At the r2SCAN meta-GGA level, CaGeO2(OH)2 in Cc, monoclinic shows an O–H nearest-neighbor distance of 1.01 angstrom, a Ge–O nearest-neighbor distance of 1.73 angstrom and a Ca–O nearest-neighbor distance of 2.33 angstrom. At the r2SCAN meta-GGA level, Ca2Ag3In2 in C2/m, monoclinic shows an Ag–In nearest-neighbor distance of 2.83 angstrom, a shortest Ag–Ag distance of 2.84 angstrom and a Ca–Ag nearest-neighbor distance of 3.18 angstrom. According to r2SCAN meta-GGA, Rb2CaTa2O7 in I4/mmm, tetragonal has a Ta–O nearest-neighbor distance of 1.86 angstrom, a Ca–O nearest-neighbor distance of 2.71 angstrom and a Rb–O nearest-neighbor distance of 2.85 angstrom. At the r²SCAN+rVV10 level, Cs2IrI2Cl4 in I4/mmm, tetragonal shows an Ir–Cl nearest-neighbor distance of 2.35 angstrom, an Ir–I nearest-neighbor distance of 2.65 angstrom and a Cs–Cl nearest-neighbor distance of 3.64 angstrom. At the r²SCAN+rVV10 level, BaAu2Te2 in I41/amd shows an Au–Te nearest-neighbor distance of 2.59 angstrom and a Ba–Te nearest-neighbor distance of 3.47 angstrom. At the r²SCAN+rVV10 level, RbPt2S3 in P-3m1, trigonal shows a Pt–S nearest-neighbor distance of 2.34 angstrom and a Rb–S nearest-neighbor distance of 3.37 angstrom. At the r2SCAN meta-GGA level, Na4U3HfN8 in R-3m, rhombohedral shows a U–N nearest-neighbor distance of 2.24 angstrom, a Hf–N nearest-neighbor distance of 2.25 angstrom and a Na–N nearest-neighbor distance of 2.65 angstrom. According to r²SCAN+rVV10, Rb2Ho2HfS6 in C2/m, monoclinic has a Hf–S nearest-neighbor distance of 2.57 angstrom, a Ho–S nearest-neighbor distance of 2.71 angstrom and a Rb–S nearest-neighbor distance of 3.28 angstrom. At the r2SCAN meta-GGA level, calcium chromate (CaCrO4) in I41/a, tetragonal shows a Cr–O nearest-neighbor distance of 1.64 angstrom and a Ca–O nearest-neighbor distance of 2.47 angstrom. According to r²SCAN+U, Tl3PbNi2F9 in P-3m1, trigonal has a Ni–F nearest-neighbor distance of 1.98 angstrom, a Pb–F nearest-neighbor distance of 2.42 angstrom and a Tl–F nearest-neighbor distance of 2.85 angstrom. According to r²SCAN+rVV10, Ba2ZnNpS5 in Cmc21, orthorhombic has a Zn–S nearest-neighbor distance of 2.25 angstrom, a Np–S nearest-neighbor distance of 2.61 angstrom and a Ba–S nearest-neighbor distance of 3.06 angstrom. According to r2SCAN meta-GGA, Yb2CrH6 in Fm-3m, cubic has a Cr–H nearest-neighbor distance of 1.71 angstrom and an Yb–H nearest-neighbor distance of 2.49 angstrom.